crystal, space group, functional, calculated energy gap [eV]
ScOBr, P4/nmm, HSE06 hybrid DFT, 4.87